Calculated properties

Zr4In5Al2 (P2/m) by r²SCAN -> total spin moment 0.24 μB per formula unit
CuHfF$_{2}$ (P4/mmm) by r²SCAN -> total spin moment 0.00 μB per formula unit